Computed values

GGA-PBE predicts that V2Si2O7 (C2/m) has a cell volume (Z = 2) of 239.8 Å³ and a volume per atom of 10.90 Å³.

Stillinger-Weber (force field) gives HgZn2Te3 (C2221) a cell volume of 721.0 Å³ and a number of atoms in the cell of 24.

GGA-PBE predicts that ScHF2 (P4/mmm) has a cell volume of 64.27 Å³ and a number of atoms in the cell of 4.

r²SCAN gives SrZn2O3 (Immm) a cell volume of 147.6 Å³ and a number of atoms in the cell of 12.

GGA-PBEsol predicts that K2Na2SSe (P4mm) has a cell volume of 161.0 Å³ and a number of formula units Z of 1.

AM05 gives V6SnGe (Pm-3) a cell volume of 110.7 Å³ and a number of atoms in the cell of 8.

GGA-PBEsol predicts that L12 ScAl3 (Pm-3m) has a cell volume (Z = 1) of 67.39 Å³.

GGA-PBEsol predicts that Cu2ZnSiS2Te2 (Fmm2) has a cell volume of 690.5 Å³ and a number of formula units Z of 4.